Simulation summary

Ti3O5 [C2/m]
functional: DFT-r2SCAN
remark: the magnetic order is undecided
spin polarization ratio at the Fermi energy (absolute value): 24 %

Ce3SiCl2 [Immm]
functional: DFT-r2SCAN
spin polarization ratio at the Fermi energy (absolute value): 0.0 %